With r2SCAN, we obtain for monoclinic FeLaGeO5 (#15) a net magnetization of 0.00 Bohr magnetons per atom. With r2SCAN, we obtain for trigonal Fe5MnGe3 (#162) a net magnetization of 1.25 Bohr magnetons per atom. With r2SCAN, we obtain for RuCoPbO6 (P312) (-2.25% uniaxial strain along [0001]) a net magnetization of 0.14 Bohr magnetons per atom. With r2SCAN, we obtain for 9R-barium manganese trioxide (#166) a net magnetization of 0.00 Bohr magnetons per atom.